Calculated properties

Ti2TcO6 [P42/mnm], (110) surface, on: cation; r2SCAN+U; ΔE_ads(CO) at a metal/metalloid cation site: -1.34 eV